La3Te2S (P-3m1) by r2SCAN+rVV10 -> modulus of rigidity (G) 31 GPa, Young's modulus (Y) 80 GPa